{"formula": "DyNi2B2C", "sg": "I4/mmm", "xc": "DFT-r2SCAN", "principal EFG component Vzz at the Ni site [×10²¹ V/m²]": 2.65, "(Vxx − Vyy)/Vzz at the Ni site": 0.00, "magnitude of the Ni quadrupole coupling constant [MHz]": 10.4, "highest zero-field quadrupole resonance frequency of the Ni nuclei [MHz]": 5.20, "principal EFG component Vzz at the B site [×10²¹ V/m²]": -1.24, "(Vxx − Vyy)/Vzz at the B site": 0.00}